First-principles data

When LaH2Br (R-3m) is calculated with r2SCAN+rVV10, the distance to the convex hull is 0.0 meV per atom, the cohesion energy is 3.88 eV atom⁻¹ and the mass density is 4.94 g/cm^3.

We ran HSE on CaAs3 (C2/m) and found that its lowest optical phonon frequency at Γ (imaginary shown as negative) is 36.10 cm^-1.

When AgAlGeS4 (I-4) (-1% uniaxial strain along [001]) is calculated with r²SCAN, the calculated bandgap energy is 2.57 eV.

We ran HSE on the (011) surface of FeAlF5 (Immm) (ending in F over Fe, from the bulk band edges) and found that its surface electron affinity (EA) is 1.27 eV.

When ZrFe2In (P4/mmm) is calculated with LDA, the magnetocrystalline anisotropy constant K (K > 0 for an easy axis) is -0.202 MJ/m³, the m_L (most magnetic element) is 0.027 μ_B, the ν_VRH is 0.307, the polycrystalline P-wave velocity is 5.572 km s⁻¹, the transverse acoustic velocity v_T in polycrystalline form is 2.942 km s⁻¹ and the Debye temperature derived from elastic moduli is 403.0 K.

When Fe2Co8Ni (C2/m) is calculated with r²SCAN, the ω_p is 6.45 eV, the rms electron group velocity at E_F is 5.26 ×10⁵ m/s, the ρλ is 9.02 ×10⁻¹⁶ Ω m², the plasma frequency along the direction where it is lowest is 6.11 eV, the largest intraband plasma frequency is 7.03 eV and the ρ_0λ along the best axis is 6.68 ×10⁻¹⁶ Ω m².

We ran r2SCAN+rVV10 on LiAgCu2Br4 (I-42m) and found that its d_NN(Cu–Br) is 2.44 Å, its d_NN(Li–Br) is 2.49 Å and its d_NN(Ag–Br) is 2.67 Å.

When Mg14NiVO16 (P4/mmm) is calculated with r2SCAN+U, the distance to the convex hull is 32 meV per atom and the mass density is 3.92 g/cm^3.

We ran r2SCAN+rVV10 on C12H19NNiSi (P-1) and found that its C24 is 1.9 GPa, its C25 is -0.5 GPa, its C26 is -1.5 GPa, its C34 is -0.3 GPa, its C35 is 0.7 GPa and its C36 is 0.1 GPa.

We ran GGA-PBEsol on MgCdGe2P3As (P1) and found that its formation energy per atom is -0.18 eV atom⁻¹.

When Ti2MnGe2 (P4/mbm) is calculated with r²SCAN, the size of the Mn NMR quadrupolar coupling C_Q is 2.57 MHz, the highest nuclear quadrupole resonance frequency of manganese is 0.772 MHz, the principal EFG component V_zz at the Ge site is 6.67 ×10²¹ V/m², the asymmetry parameter η of the Ge EFG tensor is 0.73, the size of the Ge NMR quadrupolar coupling C_Q is 31.6 MHz and the highest nuclear quadrupole resonance frequency of germanium is 5.04 MHz.

We ran r2SCAN+rVV10 on KYCuBr6 (C2) and found that its distance to the convex hull is 56 meV per atom, its cohesion energy is 3.53 eV atom⁻¹ and its mass density is 3.81 g/cm^3.